Simulation summary

According to PET-OMat-S (machine-learned potential), Pb2GeCdTe4 (space group Cmmm) has a Hill shear modulus of 16.61 GPa, an isotropic Young's modulus in the Voigt–Reuss–Hill (VRH) scheme of 43.87 GPa, a Poisson's ratio (Voigt–Reuss–Hill average) of 0.321, a polycrystalline longitudinal sound velocity of 2.957 km s⁻¹, a polycrystalline shear wave velocity of 1.519 km s⁻¹ and an elastic-constant Debye temperature T_D of 159.5 K. According to HSE06 hybrid DFT, ordered K3OBr0.5Cl0.5 (space group Cmmm) has a calculated E_gap of 2.32 eV.